Calculated properties

With r2SCAN+rVV10, we obtain for Bi1 Mg1 Pd1 (F-43m, no. 216) a plasma frequency along a of 6.15 eV, a plasma frequency along b of 6.15 eV, a plasma frequency along c of 6.15 eV and a highest plasma frequency of any direction of 6.15 eV.
Calculations on N1 S1 Sc2 (R-3m, no. 166) with r2SCAN yield a plasma frequency along a of 4.73 eV, a plasma frequency along b of 4.73 eV and a plasma frequency along c of 3.37 eV.